Simulation summary

## La3BiTe2 (C2/m, no. 12)
DFT-PBEsol results
bulk elastic modulus: 59 GPa

## Pt2In3 (P-3m1, no. 164)
DFT (r2SCAN) results
unscreened intraband plasma energy: 5.40 eV
minimum Drude plasma frequency over polarization directions: 4.24 eV
lowest-energy plasmon: 12.25 eV
solar absorptance of an opaque sample: 43 %
daylight transmittance of a 10 nm film: 20 %
hyperbolic window width: 0.00 eV

## AcAl2N3 (Cmc2_1, no. 36)
DFT (r2SCAN) results
atomic volume: 13.6 Å³ per atom

## FeCo4Ir (P4/mmm, no. 123)
DFT (r2SCAN) results
α_V/3 at 300 K (r2SCAN, full QHA): 7.8 10⁻⁶/K
r²SCAN fraction of the positive part of CTE(300 K) compensated by modes with γ_i < 0: 0.00 %
thermal stress coefficient on Si (CTE from r2SCAN): 1.94 MPa/K

## Ta2BeP (P2_1/m, no. 11)
DFT (r2SCAN) results
worst-axis resistivity scaling figure of merit ρ_0 × λ: 17.8 ×10⁻¹⁶ Ω m²

## tetragonal ZrO2, +0.75% [100]/[001] shear strain
TASK results
calculated E_gap: 5.22 eV
experimental value: unstrained ZrO2 (tetragonal, P42/nmc): band gap 5.8 eV

## HfZr2C (Cmmm, no. 65)
DFT (r2SCAN) results
density of states within about 0.2 eV of the Fermi energy: 0.547 states/eV per atom
mean Fermi velocity ⟨v_F⟩: 4.196 10⁵ m/s
direction-averaged Drude plasma frequency: 4.024 eV
direction-averaged ρλ: 14.73 10⁻¹⁶ Ω m²

## Rh4Pt4Sb (I4/mmm, no. 139)
DFT (r2SCAN) results
DOS(E_F): 0.96 per eV per atom

## Ir3Si2 (P-3m1, no. 164)
DFT (r2SCAN) results
wavenumber shift per unit pressure of the highest-lying mode: 2.2 cm-1/GPa
−d ln ω_max/d ln V: 1.44
smallest Gruneisen parameter of phonon modes at 50 cm-1 and above: 1.41
bulk modulus: 258 GPa

## AgBi3S5 (001) surface (C2/m, no. 12)
r2SCAN+rVV10 results
surface formation energy: 0.52 J m-2

## K6O2ClBr (Cmmm, no. 65)
MACE-MPA-0 (machine-learned potential) results
heat of formation: -1.46 eV/atom

## CrTe2 (P6_3/mmc, no. 194)
DFT (LDA) results
remark: not the ground state; doubtful
frequency of the lowest Γ-point optical mode (negative values denote imaginary frequencies): 17.25 1/cm

## Ce(HCO2)3 (R3m, no. 160)
r2SCAN+U results
phonon free energy at 50 K: 152 meV atom⁻¹
phonon free energy at 100 K: 151 meV atom⁻¹
phonon free energy at 200 K: 142 meV atom⁻¹
phonon free energy at 298 K: 128 meV atom⁻¹
phonon free energy at 600 K: 58 meV atom⁻¹
phonon free energy at 1000 K: -78 meV atom⁻¹

## IrRhPt10 (C2/m, no. 12)
DFT-PBEsol results
frequency of the lowest Γ-point optical mode (negative values denote imaginary frequencies): 84.73 1/cm

## WRh (P4/mmm, no. 123)
DFT (LDA) results
frequency of the lowest Γ-point optical mode (negative values denote imaginary frequencies): 144.4 1/cm

## a-O0.625Al0.25Hf0.125, Lu_{Hf} center
hybrid DFT (HSE06) results
remark: this method failed its lab check; a learned potential made the glass
standard deviation over sites of the 0/-1 transition level above the valence band edge: 0.28 eV